First-principles data

PtMgTeO6 in P42nm, evaluated at temperature T = 300 K | DFT-r2SCAN | a-axis κ_ph within one 100 nm crystallite 12 W/m-K | lattice thermal conductivity κ_L of an individual 100 nm crystallite along the b axis 12 W/m-K | lattice contribution to the thermal conductivity along c within one grain of size 100 nm 14 W/m-K
Al16Rh3Sc4 in P4/mmm | DFT-r2SCAN | Fermi-level DOS projected onto Sc 3d orbitals (per eV per Sc atom) 0.47 | Fermi-level DOS projected onto Rh 4d orbitals (per eV per Rh atom) 0.24 | Fermi-level DOS projected onto Al 3p orbitals (per eV per Al atom) 0.18